At the r²SCAN+rVV10 level, WSi2O7 (space group C2, no. 5) shows a cell volume (160 atoms) of 2024 Å³ and a volume per atom of 12.65 Å³.

According to PET-OMat-S (machine-learned potential), Si6GeC5 (space group C2) has a cell volume of 293.8 Å³ and a number of atoms in the cell of 24.

According to r²SCAN+U, tungsten pentoxide (space group Cmcm, no. 63) has a cell volume of 470.4 Å³, a number of formula units Z of 4 and a volume per atom of 16.80 Å³.

At the MACE-MPA-0 (machine-learned potential) level, HfCo2P2 (space group I4/mmm, no. 139) shows a cell volume of 125.2 Å³, a number of atoms in the cell of 10 and a volume per atom of 12.52 Å³.

At the r²SCAN level, SrCa4Mg (space group P4/mmm) shows a cell volume of 248.3 Å³, a number of formula units Z of 1 and a volume per atom of 41.39 Å³.

At the r²SCAN+U level, CuZn2F6 (space group P4_2/mnm, no. 136) shows a cell volume of 204.8 Å³, a number of formula units Z of 2 and a volume per atom of 11.38 Å³.

According to GGA-PBE, OH3F (space group R3m, no. 160) has a cell volume (hexagonal axes) of 142.3 Å³ and a number of formula units Z of 3.

According to r²SCAN, RuRh (space group P4/mmm, no. 123) has a cell volume of 27.32 Å³ and a number of formula units Z of 1.